We ran DFT (r2SCAN) on Fe5Ga (Cmmm) and found that its net magnetic moment is 13.12 μB per formula unit. When Ni(OH)Cl (R3m) is calculated with DFT-PBE, the net magnetic moment is 0.00 μB per formula unit. We ran DFT (r2SCAN) on the Fe-Co-Pd compound Fe<sub>3</sub>Co<sub>3</sub>Pd<sub>2</sub> (P4mm) (remark: another spin order may be lower) and found that its net magnetic moment is 15.12 μB per formula unit. We ran DFT (r2SCAN) on Ba<sub>3</sub>La<sub>4</sub>O<sub>9</sub> (barium lanthanum oxide) (R3) and found that its net magnetic moment is 0.00 μB per formula unit. When the Hf-Ti-In compound HfTi<sub>6</sub>In (Amm2) is calculated with DFT (r2SCAN), the net magnetic moment is 0.00 μB per formula unit. When NiPtO<sub>2</sub> (nickel platinum oxide) (R-3m) is calculated with r²SCAN+U, the net magnetic moment is 1.01 μB per formula unit. We ran DFT (r2SCAN) on CsSc<sub>2</sub>S<sub>3</sub> (cesium scandium sulfide) (P-3m1) and found that its net magnetic moment is 0.00 μB per formula unit. We ran DFT (r2SCAN) on Mg<sub>2</sub>Pd<sub>21</sub>P<sub>6</sub> (magnesium palladium phosphide) (Fm-3m) and found that its net magnetic moment is 0.00 μB per formula unit. We ran r²SCAN+U on Cu<sub>2</sub>FeSc<sub>2</sub>O<sub>6</sub> (copper iron scandium oxide) (P2/m) and found that its net magnetic moment is 0.00 μB per formula unit. When CsRbC<sub>2</sub>O<sub>4</sub> (P2<sub>1</sub>/c) is calculated with r²SCAN+rVV10, the net magnetic moment is 0.00 μB per formula unit. When MgCrH6 (R-3) is calculated with hybrid DFT (HSE06) (remark: another spin order may be lower), the net magnetic moment is 2.40 μB per formula unit. We ran DFT-PBE on triiron boride (Fe<sub>3</sub>B) (I-42m) and found that its net magnetic moment is 5.59 μB per formula unit. When Ho2ScRu2Si3 (C2/m) is calculated with DFT (r2SCAN) (remark: 4f moments left out), the net magnetic moment is 0.00 μB per formula unit. When Ca2GaSnN (P21/m) is calculated with hybrid DFT (HSE06), the net magnetic moment is 0.00 μB per formula unit. We ran DFT (r2SCAN) on Ba<sub>4</sub>CuN<sub>3</sub> (barium copper nitride) (P2/m) and found that its net magnetic moment is 0.14 μB per formula unit. We ran DFT (r2SCAN) on alumotantite (aluminum tantalate) and found that its net magnetic moment is 0.00 μB per formula unit. We ran DFT (r2SCAN) on the Sr-Pd-Bi compound SrPd<sub>2</sub>Bi<sub>2</sub> (P4/nmm) and found that its net magnetic moment is 0.00 μB per formula unit. We ran DFT (LDA) on TiNbCo10 (C2/m) (remark: another spin order may be lower) and found that its net magnetic moment is 9.63 μB per formula unit. When MnZnPd2 (Pmmm) is calculated with PW91 (remark: other calculations of this phase find no net moment), the net magnetic moment is 4.39 μB per formula unit. When BaBeAs<sub>2</sub> (barium beryllium arsenide) (Imm2) is calculated with DFT-PBE, the net magnetic moment is 0.00 μB per formula unit. When the Cr-Mo-Mn-Rh compound CrMoMn<sub>2</sub>Rh<sub>12</sub> (I4/mmm) is calculated with DFT (r2SCAN) (remark: another spin order may be lower), the net magnetic moment is 8.86 μB per formula unit. We ran r²SCAN+U on Ni<sub>6</sub>O<sub>7</sub> (nickel oxide) (P-1) and found that its net magnetic moment is 0.00 μB per formula unit. When the Zr-Re-Pb compound Zr<sub>6</sub>RePb<sub>2</sub> (P-62m) is calculated with DFT (r2SCAN), the net magnetic moment is 0.00 μB per formula unit. When the Ni-Pd-Zn compound NiPdZn<sub>2</sub> (P4/mmm) is calculated with DFT (r2SCAN), the net magnetic moment is 0.00 μB per formula unit. We ran DFT (r2SCAN) on Y<sub>2</sub>ZrN<sub>3</sub> (yttrium zirconium nitride) (C2/m) and found that its net magnetic moment is 0.00 μB per formula unit. When the Ni-Cu-Zn compound NiCuZn (P4mm) is calculated with DFT (r2SCAN), the net magnetic moment is 0.00 μB per formula unit. When DyOBr (P4/nmm) is calculated with r²SCAN+D4 (remark: 4f moments left out), the net magnetic moment is 0.00 μB per formula unit. We ran DFT (LDA) on the Nb-Co-Al compound Nb<sub>2</sub>Co<sub>4</sub>Al<sub>3</sub> (P-3m1) (remark: another spin order may be lower) and found that its net magnetic moment is 1.38 μB per formula unit. We ran hybrid DFT (HSE06) on the Gd-Rh-In compound GdRh<sub>2</sub>In (I4/mmm) (remark: another spin order may be lower) and found that its net magnetic moment is 7.08 μB per formula unit. We ran DFT-PBEsol on FeNi2Ge (Fm-3m) (remark: other calculations of this phase find no net moment) and found that its net magnetic moment is 3.15 μB per formula unit. When Ca2ReTcO6 (P21) is calculated with DFT (r2SCAN), the net magnetic moment is 0.00 μB per formula unit. We ran DFT (r2SCAN) on LaRu2CP (Cmcm) and found that its net magnetic moment is 0.00 μB per formula unit.